First-principles data

PBEsol run on MnFe₂PtB₂ (Cmm2) (remark: another spin order may be lower) finished: M_tot = 5.14 μB per formula unit
vdW-DF2 run on HgMnTe₂ (P3m1) (remark: not the ground state) finished: M_tot = 4.97 μB per formula unit